Simulation summary

thiourea (CH4N2S) phase VI (space group Pnma), at 6 GPa
functional: r²SCAN+D3(BJ)
conduction-band effective mass: 1.61 m₀